Formula  Space group  System  Method  Remark  E_surf [J m⁻²]
Al1 Ba1 Nd1 O4(101) surface  I4mm, No. 107  -  r2SCAN  may be polar  1.42
C1 Sb2 Ti6(101) surface  Fm-3m, No. 225  14.3 Å slab  PET-OMat-S (machine-learned potential)  -  1.25
B2 Ba1 O6 Zr1(10-14) surface  R-3c, No. 167  -  r2SCAN  -  0.72
F32 Hg7 Rb16 Zn1(001) surface  Pmmm, No. 47  -  r2SCAN  -  0.21